Computed values

- strontium hydride bromide [P4/nmm, #129]: r²SCAN electron Frohlich coupling 2.56, electron polaron binding 102 meV, electron polaron mass 0.89 m_e, hole Frohlich coupling 3.34, hole polaron binding 139 meV, hole polaron mass 2.4 m_e
- AgSc(SeO4)2 [C2/m, #12]: r²SCAN electron Frohlich coupling 2.78, electron polaron binding 136 meV, electron polaron mass 0.98 m_e, hole Frohlich coupling 7.35, mean longitudinal polar phonon 47 meV
- Ag6ZnF8 [R-3, #148]: r²SCAN electron Frohlich coupling 2.69, electron polaron binding 89 meV, electron polaron mass 0.84 m_e, mean longitudinal polar phonon 32 meV
- ordered Hf0.25Zr0.75O2 [I-42m, #121]: r²SCAN electron Frohlich coupling 2.68, electron polaron binding 181 meV, electron polaron mass 1.7 m_e, mean longitudinal polar phonon 65 meV